DFT results

[r2SCAN+rVV10] Ca3Cl10Fr4 (I4/mmm, no. 139): effective mass of electrons = 0.51 m0
[HLE17] ordered Al0.5Ga0.5Se (Cm, no. 8), same cell size and shape as AlGaTe2: effective mass of electrons = 0.24 m0
[DFT-r2SCAN] AlB2LaO6 (R-3, no. 148): effective mass of electrons = 5.60 m0
[HSE06+D3(BJ)] C14H12N2O4 (P-1, no. 2), pressurized to 6 GPa (remark: doubtful): effective mass of electrons = 3.24 m0
[DFT-r2SCAN] F6GaGeTl (C2, no. 5): effective mass of electrons = 2.40 m0
[r2SCAN+rVV10] Cl6LiU (C2, no. 5): effective mass of electrons = 6.90 m0
[DFT-r2SCAN] NaO8Se2Tm (P-1, no. 2): effective mass of electrons = 0.57 m0
[r2SCAN+rVV10] CdO6PbTe (P312, no. 149): effective mass of electrons = 0.22 m0
[r2SCAN+rVV10] Br12Ca4CsLi3 (Im-3, no. 204): effective mass of electrons = 0.36 m0
[r2SCAN+U] Ca2NiO8Ta2 (C2/c, no. 15): effective mass of electrons = 3.70 m0
[r2SCAN+U] CaYV2O6 (P21): effective mass of electrons = 4.10 m0
[r2SCAN+rVV10] K3Y2BiS6 (C2/m): effective mass of electrons = 0.77 m0
[DFT-r2SCAN] AlMo4S8 (F-43m): effective mass of electrons = 11.00 m0
[DFT-r2SCAN] Li2SO4 (Cmcm): effective mass of electrons = 0.66 m0
[AK13] Cd3MgSe6Zn2 (Cm, no. 8), -1.5% biaxial strain parallel to (001): effective mass of electrons = 0.23 m0
[r2SCAN+D3(BJ)-ATM] Ag2Br3INa2 (C2, no. 5): effective mass of electrons = 0.34 m0